DFT results

YPt5Sn2 in Immm / r2SCAN / Y 4d projected DOS at the Fermi level (states/eV per Y atom): 0.22 / Pt 5d projected DOS at the Fermi level (states/eV per Pt atom): 0.19 / Sn 5s projected DOS at the Fermi level (states/eV per Sn atom): 0.049 / Sn 5p projected DOS at the Fermi level (states/eV per Sn atom): 0.31
MgPtSe2 in Immm / r²SCAN+rVV10 / Pt 5d projected DOS at the Fermi level (states/eV per Pt atom): 0.036 / Se 4p projected DOS at the Fermi level (states/eV per Se atom): 0.044
MnRhSn in P63/mmc / r2SCAN / Mn 3d projected DOS at the Fermi level (states/eV per Mn atom): 0.25 / Rh 4d projected DOS at the Fermi level (states/eV per Rh atom): 0.41 / Sn 5s projected DOS at the Fermi level (states/eV per Sn atom): 0.040 / Sn 5p projected DOS at the Fermi level (states/eV per Sn atom): 0.30
Hf3Ni2Pd2As4 in Pm / r2SCAN / Hf 5d projected DOS at the Fermi level (states/eV per Hf atom): 0.14 / Ni 3d projected DOS at the Fermi level (states/eV per Ni atom): 0.13 / Pd 4d projected DOS at the Fermi level (states/eV per Pd atom): 0.046 / As 4s projected DOS at the Fermi level (states/eV per As atom): 0.004 / As 4p projected DOS at the Fermi level (states/eV per As atom): 0.052
Na4TlCu3F12 in Im-3 / r²SCAN+U / Tl 6s projected DOS at the Fermi level (states/eV per Tl atom): 0.007 / Tl 6p projected DOS at the Fermi level (states/eV per Tl atom): 0.037 / Cu 3d projected DOS at the Fermi level (states/eV per Cu atom): 1.68 / F 2p projected DOS at the Fermi level (states/eV per F atom): 0.81
NiRhZn2 in P4/mmm / r2SCAN / Ni 3d projected DOS at the Fermi level (states/eV per Ni atom): 0.50 / Rh 4d projected DOS at the Fermi level (states/eV per Rh atom): 0.37 / Zn 3d projected DOS at the Fermi level (states/eV per Zn atom): 0.012
TaRuRhIn in F-43m / r2SCAN / Ta 5d projected DOS at the Fermi level (states/eV per Ta atom): 0.49 / Ru 4d projected DOS at the Fermi level (states/eV per Ru atom): 0.62 / Rh 4d projected DOS at the Fermi level (states/eV per Rh atom): 0.57 / In 5s projected DOS at the Fermi level (states/eV per In atom): 0.015 / In 5p projected DOS at the Fermi level (states/eV per In atom): 0.20
Ta12O29(AsO4) in C2 / r2SCAN / Ta 5d projected DOS at the Fermi level (states/eV per Ta atom): 0.002 / As 4s projected DOS at the Fermi level (states/eV per As atom): 0.00 / As 4p projected DOS at the Fermi level (states/eV per As atom): 0.001 / O 2p projected DOS at the Fermi level (states/eV per O atom): 0.24
Mg4RhPt2 in R-3m / r2SCAN / Rh 4d projected DOS at the Fermi level (states/eV per Rh atom): 0.49 / Pt 5d projected DOS at the Fermi level (states/eV per Pt atom): 0.091
Y8Sb4AsSe3 in R-3m / r²SCAN+rVV10 / Y 4d projected DOS at the Fermi level (states/eV per Y atom): 0.53 / Sb 5s projected DOS at the Fermi level (states/eV per Sb atom): 0.004 / Sb 5p projected DOS at the Fermi level (states/eV per Sb atom): 0.11 / As 4s projected DOS at the Fermi level (states/eV per As atom): 0.004 / As 4p projected DOS at the Fermi level (states/eV per As atom): 0.073 / Se 4p projected DOS at the Fermi level (states/eV per Se atom): 0.063
Sr7Ag2Au2 in Imm2 / r2SCAN / Sr 4d projected DOS at the Fermi level (states/eV per Sr atom): 0.64 / Ag 4d projected DOS at the Fermi level (states/eV per Ag atom): 0.021 / Au 5d projected DOS at the Fermi level (states/eV per Au atom): 0.033
La3RuGe in Pm / r2SCAN / La 5d projected DOS at the Fermi level (states/eV per La atom): 0.68 / La 4f projected DOS at the Fermi level (states/eV per La atom): 0.076 / Ru 4d projected DOS at the Fermi level (states/eV per Ru atom): 0.25 / Ge 4s projected DOS at the Fermi level (states/eV per Ge atom): 0.012 / Ge 4p projected DOS at the Fermi level (states/eV per Ge atom): 0.16
TaAgAl2 in P4/mmm / r2SCAN / Ta 5d projected DOS at the Fermi level (states/eV per Ta atom): 0.46 / Ag 4d projected DOS at the Fermi level (states/eV per Ag atom): 0.035 / Al 3p projected DOS at the Fermi level (states/eV per Al atom): 0.13
Ca2MgIn2 in P4/mbm / r2SCAN / Ca 3d projected DOS at the Fermi level (states/eV per Ca atom): 0.52 / In 5s projected DOS at the Fermi level (states/eV per In atom): 0.044 / In 5p projected DOS at the Fermi level (states/eV per In atom): 0.59
FeNi6Rh2 in C2/m / r2SCAN / Fe 3d projected DOS at the Fermi level (states/eV per Fe atom): 0.41 / Ni 3d projected DOS at the Fermi level (states/eV per Ni atom): 0.88 / Rh 4d projected DOS at the Fermi level (states/eV per Rh atom): 0.67
Pd5AgSb in P4/mmm / r2SCAN / Pd 4d projected DOS at the Fermi level (states/eV per Pd atom): 0.30 / Ag 4d projected DOS at the Fermi level (states/eV per Ag atom): 0.14 / Sb 5s projected DOS at the Fermi level (states/eV per Sb atom): 0.10 / Sb 5p projected DOS at the Fermi level (states/eV per Sb atom): 0.46